{"formula": "orthorhombic Ni3Rh2", "sg": "Immm", "xc": "r²SCAN", "volume-normalised absorption cross-section of a small spherical particle in water over 400–700 nm [μm²/μm³]": 10, "volume-normalised absorption cross-section of a small spherical particle in water over 700–1350 nm [μm²/μm³]": 2.8}